Task: estimate the r²SCAN result for ZrS2 (zirconium(IV) sulfide) in P2_1/m (T = 300 K).
Answer: median free path of the heat carriers 45 nm, median group speed of heat-conducting phonon modes 2.9 km/s and median lifetime of heat-carrying phonons 14 ps

Q: What does r2SCAN+rVV10 give for Ca3Bi2Te6 in R-3m (T = 300 K)?
A: The median free path of the heat carriers is 27 nm, the median group speed of heat-conducting phonon modes is 1.4 km/s and the median lifetime of heat-carrying phonons is 18 ps.